Calculated properties

r2SCAN+U gives trigonal Co2CaF6 (space group #162) a spin splitting between the valence band edges of 0.72 eV and an opposite-spin CBM relative to the overall CBM of 0.55 eV.

r2SCAN+rVV10 predicts that orthorhombic CrPSe3 (space group #62) has a spin splitting between the valence band edges of 0.35 eV and an opposite-spin CBM relative to the overall CBM of 0.36 eV.